Simulation summary

the study of adsorption in HSE06 (starting from r2SCAN's structures) predicts that the (1 0 0) surface of K₅GeAs₃ (Pnma, No. 62) (remark: at this coverage) has an E_ads(H) from HSE06 of 0.35 eV and an E_ads(H) − E_ads(S) (HSE06) of 1.59 eV.